Computed values

DFT-r2SCAN predicts that OSc2Sn (space group No. 62) has a states at Fermi level with spin-orbit coupling of 0.43 per eV per atom. DFT-r2SCAN predicts that Ga2Pd3Pt3 (space group No. 47) has a states at Fermi level with spin-orbit coupling of 0.76 per eV per atom. DFT-r2SCAN predicts that Y4Au2In5 (space group P2/m) has a states at Fermi level with spin-orbit coupling of 0.55 per eV per atom. DFT-r2SCAN predicts that CuGeU (space group No. 187) has a states at Fermi level with spin-orbit coupling of 0.88 per eV per atom. DFT-r2SCAN gives Ag4Sn (space group No. 87) a states at Fermi level with spin-orbit coupling of 0.26 per eV per atom. DFT-r2SCAN predicts that Ta3W (space group No. 71) has a states at Fermi level with spin-orbit coupling of 0.89 per eV per atom and a cohesive energy with spin-orbit coupling of 7.60 eV/atom. DFT-r2SCAN predicts that Ni2Pt2SiSn (space group No. 99) has a states at Fermi level with spin-orbit coupling of 0.23 per eV per atom. r²SCAN+U predicts that AsMnO6Pt (space group No. 15) has a states at Fermi level with spin-orbit coupling of 0.05 per eV per atom. DFT-r2SCAN predicts that HfNb2 (space group No. 227) has a states at Fermi level with spin-orbit coupling of 1.94 per eV per atom and a cohesive energy with spin-orbit coupling of 6.19 eV/atom. DFT-r2SCAN predicts that Pd3Sn5Sr2 (space group No. 72) has a states at Fermi level with spin-orbit coupling of 0.34 per eV per atom. r²SCAN+rVV10 predicts that Au2Bi3 (space group P21/m) has a states at Fermi level with spin-orbit coupling of 0.42 per eV per atom. DFT-r2SCAN gives Pd6AuBi (space group P4/mmm) a states at Fermi level with spin-orbit coupling of 0.72 per eV per atom. r²SCAN+rVV10 predicts that Np2Rb3S7 (space group No. 65) has a states at Fermi level with spin-orbit coupling of 0.22 per eV per atom. DFT-r2SCAN predicts that Mg5Pt2AgIn2 (space group P4/mbm) has a states at Fermi level with spin-orbit coupling of 0.34 per eV per atom. r²SCAN+rVV10 gives AuBi6Pt (space group No. 148) a states at Fermi level with spin-orbit coupling of 0.63 per eV per atom. DFT-r2SCAN gives NbRuTa2 (space group No. 123) a states at Fermi level with spin-orbit coupling of 0.41 per eV per atom and a cohesive energy with spin-orbit coupling of 7.18 eV/atom. DFT-r2SCAN gives Co2Hf4In5 (space group No. 10) a states at Fermi level with spin-orbit coupling of 0.28 per eV per atom. DFT-r2SCAN predicts that Au2Ho2In (space group No. 127) has a states at Fermi level with spin-orbit coupling of 0.61 per eV per atom. DFT-r2SCAN gives Pt2YZn4 (space group No. 136) a states at Fermi level with spin-orbit coupling of 0.34 per eV per atom and a cohesive energy with spin-orbit coupling of 3.60 eV/atom. DFT-r2SCAN gives CuHfSi4Zr (space group No. 63) a states at Fermi level with spin-orbit coupling of 0.25 per eV per atom and a cohesive energy with spin-orbit coupling of 5.43 eV/atom. DFT-r2SCAN gives As4AuLa2Rh3 (space group No. 115) a states at Fermi level with spin-orbit coupling of 0.48 per eV per atom. DFT-r2SCAN predicts that Ca3O6Sb (space group No. 148) has a states at Fermi level with spin-orbit coupling of 0.69 per eV per atom. DFT-r2SCAN gives BLaNi3Pt (space group No. 191) a states at Fermi level with spin-orbit coupling of 0.41 per eV per atom and a cohesive energy with spin-orbit coupling of 5.37 eV/atom. r²SCAN+rVV10 predicts that Br8In3Tl2 (space group No. 12) has a states at Fermi level with spin-orbit coupling of 0.21 per eV per atom.